Calculated properties

* As2S5 (C2/c): r2SCAN+rVV10 (remark: without LO-TO splitting) highest phonon wavenumber at q = 0 (without LO–TO splitting) 542 cm⁻¹
* La6N3SeS2 (C2/m): DFT (r2SCAN) density of states at the Fermi level 0.41 per eV per atom